Calculated properties

- CsK2Ag3C6 in C2/m, no. 12: r2SCAN+rVV10 (remark: doubtful: it includes the strain energy of another functional's geometry) formation energy referenced to the P4/mmm phases of CsAgC2 and KAgC2 16.57 meV per atom